With r²SCAN, we obtain for stannite-type Cu₂ZnSnS₄ a specific heat c at T = 300 K of 0.419 J/g·K. With r²SCAN, we obtain for RuIn₃ (P4₂/mnm) a specific heat c at T = 300 K of 0.217 J/g·K.